Computed values

[r2SCAN] HfIr4Sn6 (I-42m): unit cell volume = 462.9 Å³, number of atoms in the cell = 22
[rVV10] SnBr2 (C2/m): unit cell volume = 579.2 Å³, number of atoms in the cell = 18
[HSEsol] cesium hexaiodoplatinate(IV) (Cs2PtI6) (Fm-3m): unit cell volume (Z = 4) = 1462 Å³, volume per atom = 40.60 Å³
[PBEsol] HfTiBS (P-3m1): unit cell volume = 113.4 Å³, number of formula units Z = 2
[r2SCAN] Tl2IrF6 (I4/mmm): unit cell volume = 315.0 Å³, number of formula units Z = 2
[LDA] SrMgIn2 (Fm-3m): unit cell volume = 409.2 Å³, number of formula units Z = 4
[rSCAN] PbSbNO2 (P4/mmm): unit cell volume (5 atoms) = 66.11 Å³
[r2SCAN] GaHf4S8 (R-3m): unit cell volume (hexagonal axes) = 952.4 Å³, number of atoms in the cell = 39
[vdW-DF3-opt1] TaPd (P4/nmm): unit cell volume (Z = 2) = 64.95 Å³
[PBEsol] ordered Zr0.5Ti0.5O2 (C2/m): unit cell volume = 307.0 Å³, number of atoms in the cell = 24
[rVV10] W3MoGeSi7 (P4mm): unit cell volume (12 atoms) = 169.4 Å³
[r2SCAN+U] SrCuMn2O5 (Pnma): unit cell volume (36 atoms) = 416.2 Å³